DFT results

formula & symmetry & functional & real part of the dielectric function at 633 nm & imaginary part of the dielectric constant at a wavelength of 633 nm \\
\hline
Au₃Zn₂ & No. 43 & r2SCAN & -13 & 23 \\
BaPt₃In₄ & No. 123 & r2SCAN & -7.0 & 10 \\
Ag₄Au₄Te & No. 139 & r2SCAN & -9.3 & 17 \\
Ca4IrGa & C2/c & r2SCAN & -6.3 & 12 \\